Crystal	Symmetry	Theory	Adhesion work on the Ag(001) surface (r2SCAN meta-GGA) [J/m^2]
O8SiZr3	No. 121	r2SCAN	0.45